V<sub>5</sub>MoSb<sub>2</sub> (P-4m2, #115) | r2SCAN | Drude plasma frequency: 2.85 eV | rms electron group velocity at E<sub>F</sub>: 3.08 ×10⁵ m/s | figure of merit ρ<sub>0λ</sub>: 19.2 ×10⁻¹⁶ Ω m² | ħω_p,min: 2.74 eV | plasma frequency along the direction where it is highest: 3.06 eV | product of resistivity and electron mean free path along the most favourable axis: 16.9 ×10⁻¹⁶ Ω m²
Fe2Rh5Cu (I4/mmm) | r2SCAN | 3d-projected local density of states at the Fermi level per eV per iron atom: 0.38 | 4d-projected local density of states at the Fermi level per eV per rhodium atom: 0.72 | 3d-projected local density of states at the Fermi level per eV per copper atom: 0.14
half-Heusler TiCoAs | r2SCAN | vibrational contribution to the free energy at 50 K: 44 meV/atom | vibrational contribution to the free energy at 100 K: 42 meV/atom | vibrational contribution to the free energy at 200 K: 31 meV/atom | vibrational contribution to the free energy at 298 K: 10 meV/atom | vibrational contribution to the free energy at 600 K: -94 meV/atom | vibrational contribution to the free energy at 1000 K: -291 meV/atom
HfTiMoNi (P4mm, #99) | r2SCAN | basal-plane ρ<sub>e</sub>-ph at room temperature: 24.56 μΩ·cm | c-axis ρ<sub>e</sub>-ph at room temperature: 32.82 μΩ·cm | λ: 0.537 | electronic MFP λ<sub>e</sub> (T = 300 K): 4.360 nm
beta-cristobalite SiO2 (I-42d), +1.2% biaxial strain in the (100) plane | optB88-vdW | calculated VBM–CBM gap: 5.50 eV [expt.: unstrained SiO2 (quartz, P3121): band gap = 9.0 eV (approximate)]
Pb3SnTe4 (P4/mmm), (111) surface, ending in PbTe over PbTe and PbTe, from the bulk band edges | HSE06 | E<sub>vac</sub> − E<sub>CBM</sub>: 3.64 eV
SrPt2Al2 (I4/mmm) | r2SCAN | ⟨V<sub>Bader</sub>⟩(Sr): 17.7 Å3 | ⟨V<sub>Bader</sub>⟩(Pt): 33.5 Å3 | ⟨V<sub>Bader</sub>⟩(Al): 7.2 Å3
Cu<sub>2</sub>MgSiSe<sub>2</sub>S<sub>2</sub> (Fmm2, #42), V<sub>S</sub> | HSE06 | ε(0/+2) − E<sub>v</sub>: 0.54 eV | E<sub>c</sub> − ε(0/+2): 1.87 eV | ε(−1/0) − E<sub>v</sub>: 1.89 eV | E<sub>c</sub> − ε(−1/0): 0.52 eV | ε(−2/−1) − E<sub>v</sub>: 2.13 eV | E<sub>c</sub> − ε(−2/−1): 0.28 eV
thiospinel zinc thiochromite | r²SCANh | calculated VBM–CBM gap: 1.70 eV
H<sub>4</sub>FeO<sub>2</sub>Br<sub>2</sub> (C2/m, #12) | PBEsol+SOC | maximum spin magnetic moment on a single atom: 3.499 μB | maximum on-site orbital magnetic moment (absolute value): 0.100 μB
PbFeO<sub>4</sub> (P2/c, #13) | r²SCAN+U | elastic stiffness constant C<sub>11</sub>: 241 GPa | elastic stiffness constant C<sub>12</sub>: 113 GPa | elastic stiffness constant C<sub>13</sub>: 138 GPa | elastic stiffness constant C<sub>22</sub>: 212 GPa | elastic stiffness constant C<sub>23</sub>: 82.2 GPa | elastic stiffness constant C<sub>33</sub>: 242 GPa
Sc<sub>5</sub>Sb<sub>4</sub>S (I4/mmm, #139) | optB88-vdW | density of electronic states g(E) within roughly 0.2 eV on either side of the Fermi level: 0.287 states/eV per atom
CuInGaO<sub>4</sub> (R3m, #160) | r²SCAN+U | calculated E<sub>g</sub>^dir: 0.28 eV
B<sub>4</sub>C(010) (Cm)/GeTe(11-20) (R3m) stack | r²SCAN+rVV10 | minimum interfacial distance: 2.04 Å | interface dipole (ID): -0.50 eV
NaUF6 (Fm-3m) | r²SCAN+U | magnetisation μ<sub>0M</sub>: 0.070 T
Ti<sub>8</sub>Co<sub>2</sub>Bi (C2/m, #12) | r2SCAN | average Ti Bader charge: 0.78 e | average Co Bader charge: -2.35 e | average Bi Bader charge: -1.55 e
B2 ScAg (Pm-3m) | r2SCAN | reflectance at 450 nm: 38 % | reflectance at 550 nm: 31 % | reflectance at 633 nm: 42 % | reflectance at 650 nm: 46 %
Cu<sub>2</sub>AlBiO<sub>6</sub> (R3, #146) | MACE-MPA-0 (machine-learned potential) (remark: without LO-TO splitting) | highest phonon wavenumber at q = 0 (without LO–TO splitting): 535 cm⁻¹
thallous oxide (Tl<sub>2</sub>O) (P-3m1, #164), on the lattice of Cs2O | PBE0 | calculated lowest direct bandgap: 1.679 eV
Mg2Ru5SnSi2 (P4/mbm) | r2SCAN | ⟨V<sub>Bader</sub>⟩(Mg): 5.8 Å3 | ⟨V<sub>Bader</sub>⟩(Ru): 20.8 Å3 | ⟨V<sub>Bader</sub>⟩(Sn): 16.0 Å3 | ⟨V<sub>Bader</sub>⟩(Si): 10.6 Å3
Ra<sub>2</sub>CuCl<sub>6</sub> (P2<sub>1</sub>/c, #14) | r²SCAN+U+rVV10 | E<sub>f</sub>: -2.17 eV per atom
CsPdAlF6 (Pnma) | r2SCAN | vibrational contribution to the free energy at 50 K: 51 meV/atom | vibrational contribution to the free energy at 100 K: 48 meV/atom | vibrational contribution to the free energy at 200 K: 32 meV/atom | vibrational contribution to the free energy at 298 K: 8 meV/atom | vibrational contribution to the free energy at 600 K: -103 meV/atom | vibrational contribution to the free energy at 1000 K: -309 meV/atom
Mn<sub>2</sub>Pd<sub>9</sub>Zn (P4/mmm, #123) | r2SCAN | volume: 14.7 Å3/atom
Ag<sub>2</sub>CrO<sub>5</sub> (C2/c, #15) | r2SCAN | distance to the convex hull: 82 meV/atom | cohesive energy: 3.88 eV per atom | ρ<sub>calc</sub>: 5.14 g cm⁻³